Computed values

Mg6Pt2Ag in P-3m1 by r2SCAN → reflectivity at 450 nm 63 %, reflectivity at 550 nm 64 %, reflectivity at 633 nm 64 %, reflectivity at 650 nm 66 %
orthorhombic ScNbB4 in Immm, no. 71 by r2SCAN → reflectivity at 450 nm 50 %, reflectivity at 550 nm 51 %, reflectivity at 633 nm 55 %, reflectivity at 650 nm 56 %
orthorhombic ZrNbB4 in Immm, no. 71 by r2SCAN → reflectivity at 450 nm 43 %, reflectivity at 550 nm 51 %, reflectivity at 633 nm 58 %, reflectivity at 650 nm 59 %
SmZn2Al2 in I4/mmm by r2SCAN → reflectivity at 450 nm 59 %, reflectivity at 550 nm 55 %, reflectivity at 633 nm 57 %, reflectivity at 650 nm 57 %
cubic ScTaAl4 in F-43m, no. 216 by r2SCAN → reflectivity at 450 nm 57 %, reflectivity at 550 nm 60 %, reflectivity at 633 nm 58 %, reflectivity at 650 nm 59 %
CaMg8Ga4 in I4/mmm by r2SCAN → reflectivity at 450 nm 76 %, reflectivity at 550 nm 74 %, reflectivity at 633 nm 76 %, reflectivity at 650 nm 76 %
tetragonal Sr2NiGa3Ge4 in P-4m2, no. 115 by r2SCAN → reflectivity at 450 nm 47 %, reflectivity at 550 nm 51 %, reflectivity at 633 nm 57 %, reflectivity at 650 nm 59 %
rhombohedral NbNi4Zn3 in R-3m, no. 166 by r2SCAN → reflectivity at 450 nm 58 %, reflectivity at 550 nm 60 %, reflectivity at 633 nm 60 %, reflectivity at 650 nm 59 %
orthorhombic Y3MgN in Cmmm, no. 65 by r2SCAN → reflectivity at 450 nm 46 %, reflectivity at 550 nm 48 %, reflectivity at 633 nm 45 %, reflectivity at 650 nm 43 %
tetragonal ScIrAu2 in P4/mmm, no. 123 by r2SCAN → reflectivity at 450 nm 63 %, reflectivity at 550 nm 64 %, reflectivity at 633 nm 66 %, reflectivity at 650 nm 67 %
tetragonal YPd7P2 in I4/mmm, no. 139 by r2SCAN → reflectivity at 450 nm 49 %, reflectivity at 550 nm 54 %, reflectivity at 633 nm 54 %, reflectivity at 650 nm 54 %
tetragonal Ta4Nb3Mo in P4/mmm, no. 123 by r2SCAN → reflectivity at 450 nm 50 %, reflectivity at 550 nm 47 %, reflectivity at 633 nm 53 %, reflectivity at 650 nm 55 %
9R Li in R-3m by r2SCAN → reflectivity at 450 nm 94 %, reflectivity at 550 nm 94 %, reflectivity at 633 nm 94 %, reflectivity at 650 nm 93 %
tetragonal BaLaIn2 in P4/mmm, no. 123 by r2SCAN → reflectivity at 450 nm 55 %, reflectivity at 550 nm 64 %, reflectivity at 633 nm 63 %, reflectivity at 650 nm 63 %
cubic Ba2MgPtO6 in Fm-3m, no. 225 by r2SCAN → reflectivity at 450 nm 8 %, reflectivity at 550 nm 7 %, reflectivity at 633 nm 16 %, reflectivity at 650 nm 21 %
Sc2FeB6 in Pbam by r2SCAN → reflectivity at 450 nm 46 %, reflectivity at 550 nm 48 %, reflectivity at 633 nm 48 %, reflectivity at 650 nm 48 %
CaPdAgGe2 in I-4m2 by r2SCAN → reflectivity at 450 nm 39 %, reflectivity at 550 nm 46 %, reflectivity at 633 nm 51 %, reflectivity at 650 nm 51 %
CaNi2Rh3 in P6/mmm by r2SCAN → reflectivity at 450 nm 70 %, reflectivity at 550 nm 70 %, reflectivity at 633 nm 70 %, reflectivity at 650 nm 71 %
Mg6NiCu in Amm2 by r2SCAN → reflectivity at 450 nm 77 %, reflectivity at 550 nm 76 %, reflectivity at 633 nm 77 %, reflectivity at 650 nm 77 %
hexagonal Sc3Zr3CuTe2 in P-62m, no. 189 by r2SCAN → reflectivity at 450 nm 50 %, reflectivity at 550 nm 51 %, reflectivity at 633 nm 55 %, reflectivity at 650 nm 54 %
Mg3NiPt2In3 in P-62m by r2SCAN → reflectivity at 450 nm 57 %, reflectivity at 550 nm 68 %, reflectivity at 633 nm 71 %, reflectivity at 650 nm 71 %
VCr2Ir5 in Immm by r2SCAN → reflectivity at 450 nm 66 %, reflectivity at 550 nm 65 %, reflectivity at 633 nm 64 %, reflectivity at 650 nm 64 %
tetragonal CaRh2Si2 in I4/mmm, no. 139 by r2SCAN → reflectivity at 450 nm 40 %, reflectivity at 550 nm 50 %, reflectivity at 633 nm 52 %, reflectivity at 650 nm 54 %
monoclinic PdAu6Zn2 in C2/m, no. 12 by r2SCAN → reflectivity at 450 nm 60 %, reflectivity at 550 nm 66 %, reflectivity at 633 nm 68 %, reflectivity at 650 nm 69 %